{"compound": "Sc2NiPd", "space_group": "P4/mmm", "method": "MACE-MPA-0 (machine-learned potential)", "remark": "without LO-TO splitting", "highest optical phonon frequency at Γ [cm⁻¹]": 225}
{"compound": "cubic CaLaAgIn intermetallic", "space_group": "F-43m, cubic", "method": "r²SCAN", "5d-projected electron count per La site in the occupied bands": 2.4, "E_F-referenced center of mass of the occupied La 5d partial DOS [eV]": -1.68, "4f-projected electron count per La site in the occupied bands": 0.1, "E_F-referenced center of mass of the occupied La 4f partial DOS [eV]": -1.10, "4d-projected electron count per Ag site in the occupied bands": 9.8, "E_F-referenced center of mass of the occupied Ag 4d partial DOS [eV]": -4.68}
{"compound": "rhombohedral YAl3(BO3)3(OH)3", "space_group": "R3, rhombohedral", "method": "r²SCAN+rVV10", "energy relative to competing phases [meV atom⁻¹]": 24}
{"compound": "Sr2AgSn3", "space_group": "Fmmm", "method": "r²SCAN", "optical reflectivity R at 450 nm [%]": 46, "optical reflectivity R at 550 nm [%]": 49, "optical reflectivity R at 633 nm [%]": 49, "optical reflectivity R at 650 nm [%]": 49}
{"compound": "double perovskite Ba2ScNbO6", "space_group": "Fm-3m, cubic", "system": "absolute temperature 300 K", "method": "r²SCAN", "frequency below which phonons contribute 50% of κ_L in 100 nm grains [cm⁻¹]": 154, "frequency below which phonons contribute 90% of κ_L in 100 nm grains [cm⁻¹]": 314}
{"compound": "monoclinic C4H6N6O", "space_group": "Cc, monoclinic", "method": "r²SCAN + SOC", "magnitude of the valence-band spin splitting [meV]": 0.00, "spin splitting Δ_CB [meV]": 0.00}
{"compound": "cubic CoAsS (cobalt arsenic sulfide)", "space_group": "P2_13, cubic", "system": "(100) surface plane, nonmagnetic calculation", "method": "r²SCAN", "E_vac − E_VBM [eV]": 5.26}
{"compound": "monoclinic La6CN2", "space_group": "C2/m, monoclinic", "method": "r²SCAN+rVV10", "exfoliation energy per unit area [meV/Å^2]": 80.4, "energy of exfoliation [meV atom⁻¹]": 318, "monolayer density of states at the Fermi level [per eV per atom]": 0.62, "Φ_monolayer [eV]": 3.51, "net magnetic moment of the monolayer [μB per formula unit]": 1.01}
{"compound": "orthorhombic TaZn5 intermetallic", "space_group": "Cmmm, orthorhombic", "method": "r²SCAN", "G [GPa]": 63.1, "Young's modulus [GPa]": 162, "Poisson's ratio ν": 0.28, "mass density [g/cm³]": 9.65, "hydrostatic bulk modulus [GPa]": 123, "universal elastic anisotropy index": 0.55}
{"compound": "tetragonal Ag4SO4", "space_group": "I-42m, tetragonal", "method": "TASK", "calculated band-gap energy [eV]": 0.24}
{"compound": "monoclinic silver zirconium chloride (AgZrCl6)", "space_group": "C2/m, monoclinic", "method": "r²SCAN+rVV10", "m*_h,b [m_e]": 2.5, "hole effective mass along [101] [m_e]": 3.2, "hole effective mass along [10−1] [m_e]": 30}
{"compound": "orthorhombic yttrium molybdenum oxide (Y2MoO5)", "space_group": "Pnma, orthorhombic", "system": "absolute temperature 300 K", "method": "r²SCAN+U", "phonon thermal conductivity [W/m-K]": 8.3, "κ_L (isotopically pure) [W/m-K]": 8.3, "lattice thermal conductivity at a grain size of 100 nm [W/m-K]": 5.3, "phonon thermal diffusivity [mm²/s]": 2.9, "volumetric heat capacity at constant volume [MJ/(m³ K)]": 2.84, "heat-capacity-weighted anharmonic phonon linewidth as a percentage of frequency": 1.6}
{"compound": "Zn4OF6", "space_group": "P42/nmc", "method": "r²SCAN", "remark": "has imaginary modes; without LO-TO splitting", "highest optical phonon frequency at Γ [cm⁻¹]": 560}
{"compound": "Cu2ZnSiSeSTe2", "space_group": "Cm", "method": "PBEsol", "lowest optical phonon frequency at Γ (imaginary shown as negative) [cm⁻¹]": 54.66}
{"compound": "hexagonal scandium hafnium boride (ScHf2B6)", "space_group": "P6/mmm, hexagonal", "method": "HSE06", "remark": "doubtful: it includes the strain energy of another functional's geometry", "heat of formation [eV/atom]": -1.07}
{"compound": "orthorhombic ZrPd intermetallic", "space_group": "Cmcm, orthorhombic", "method": "r²SCAN", "main component V_zz of the EFG tensor at Zr [×10²¹ V/m²]": 1.94, "asymmetry parameter of the electric field gradient at Zr": 0.65, "magnitude of the Zr quadrupole coupling constant [MHz]": 8.25, "position of the highest-frequency peak in the zirconium NQR spectrum [MHz]": 2.31}
{"compound": "rhombohedral magnesium iron protactinium oxide (MgFe2PaO6)", "space_group": "R3, rhombohedral", "method": "r²SCAN+U", "heat of formation [eV/atom]": -2.65}
{"compound": "rhombohedral magnesium vanadium sulfide (Mg3VS4)", "space_group": "R-3m, rhombohedral", "system": "temperature: 300", "method": "r²SCAN+rVV10", "four-phonon scattering fraction for heat-carrying modes at 300 K from the Boltzmann transport equation with r2SCAN [%]": 14.0, "mean free path above which phonons carry half of the heat at 300 K (Boltzmann transport, r²SCAN) [nm]": 16.1}
{"compound": "monoclinic Fe6O7F5", "space_group": "C2, monoclinic", "system": "absolute temperature 300 K", "method": "r²SCAN+U", "frequency below which phonons contribute 50% of κ_L in 100 nm grains [cm⁻¹]": 95, "frequency below which phonons contribute 90% of κ_L in 100 nm grains [cm⁻¹]": 251}
{"compound": "trigonal ordered In0.5Al0.5P0.5Sb0.5", "space_group": "P3m1, trigonal", "system": "neutral missing In atom (VIn), simulation box of 36 atoms", "method": "r²SCAN", "density of states within about 0.4 eV of the Fermi energy [states/eV per atom]": 0.169}
{"compound": "orthorhombic cadmium tin arsenide (Cd2SnAs4)", "space_group": "Pnma, orthorhombic", "method": "r²SCAN+rVV10", "band gap pressure coefficient [meV/GPa]": 35.2, "calculated band-gap deformation potential dE_g/d ln V [eV]": -1.69, "calculated dE_g^dir/d ln V [eV]": -1.98, "hydrostatic bulk modulus [GPa]": 48.1}
{"compound": "MgCd2Se2S", "space_group": "Cmc21", "system": "N on S's site, in the growth that favours it most", "method": "r²SCAN+rVV10 with HSE06 band edges", "remark": "further charges may be stable", "formation energy E_f of the defect with charge 0 for a Fermi level at the top of the valence band [eV]": 2.77, "formation energy E_f of the defect with charge -1 for a Fermi level at the top of the valence band [eV]": 3.37}
{"compound": "monoclinic ZnVSi2O6", "space_group": "C2/c, monoclinic", "method": "r²SCAN+U", "compression modulus [GPa]": 107}
{"compound": "rhombohedral Ti3S3Se2Te", "space_group": "R3, rhombohedral", "system": "under 0.5 GPa pressure", "method": "r²SCAN+D3(BJ)", "calculated band-gap energy [eV]": 0.00}
{"compound": "tetragonal silver cadmium oxide (Ag2CdO4)", "space_group": "I4_1/a, tetragonal", "method": "r²SCAN", "frequency of the most intense Raman mode [cm⁻¹]": 467, "Raman peak area percent (strongest line)": 70, "Raman efficiency of the strongest peak [×10⁻⁹ per cm per sr]": 14000, "Raman efficiency summed over all modes [×10⁻⁹ per cm per sr]": 19000, "average ion-clamped dielectric constant": 8.78}
{"compound": "tetragonal strontium palladium indium silicide (SrPd2InSi)", "space_group": "P4/nmm, tetragonal", "method": "r²SCAN", "compression modulus [GPa]": 91}
{"compound": "monoclinic Pd5Sn intermetallic", "space_group": "C2, monoclinic", "method": "r²SCAN", "lowest optical phonon frequency at Γ (imaginary shown as negative) [cm⁻¹]": 68.43}
{"compound": "hexagonal Li9Mg3(PO4)4F3", "space_group": "P6_3, hexagonal", "method": "r²SCAN shifted to the HSE06 gap", "long-wavelength refractive index": 1.55, "ion-clamped dielectric constant": 2.40, "589 nm refractive index": 1.56, "Δn (long-wavelength limit)": 0.003, "optical anisotropy Δn (589 nm)": 0.003, "constringence": 89}
{"compound": "tetragonal BaMgAu2In intermetallic", "space_group": "I-4m2, tetragonal", "method": "r²SCAN", "interband contribution to ε_2 at 0.5 eV": 69, "interband contribution to ε_2 at 0.75 eV": 45, "interband contribution to ε_2 at 1 eV": 38, "interband contribution to ε_2 at 1.25 eV": 23, "interband contribution to ε_2 at 1.5 eV": 21, "interband contribution to ε_2 at 2 eV": 9.4}
{"compound": "triclinic Hf3V4Fe2 intermetallic", "space_group": "P-1, triclinic", "method": "r²SCAN", "first-neighbor distance r(V–Fe) [angstrom]": 2.51, "minimum Fe–Fe interatomic distance [angstrom]": 2.53, "first-neighbor distance r(Hf–Fe) [angstrom]": 2.92, "first-neighbor distance r(Hf–V) [angstrom]": 2.93}
{"compound": "triclinic C4H9N4Sb", "space_group": "P-1, triclinic", "method": "r²SCAN+rVV10", "single-crystal elastic constant C45 [GPa]": -2.5, "single-crystal elastic constant C46 [GPa]": 0.1, "single-crystal elastic constant C56 [GPa]": 0.2}
{"compound": "tetragonal Y2FeAu intermetallic", "space_group": "P4/mmm, tetragonal", "system": "+1.5% isotropic strain within the (001) plane", "method": "PBEsol", "remark": "doubtful", "magnetic moment [μB per atom]": 0.30}